DFT results

compound	symmetry	theory	magnetic moment per atom [μB/atom]
Rb3Cr3TeS5	Cm	r²SCAN	0.75
RhRu	Pm-3m	r²SCAN	1.20
Sc6GaBi2	P-62m	r²SCAN	0.65
Ti5C3As2	R-3m	r²SCAN	0.00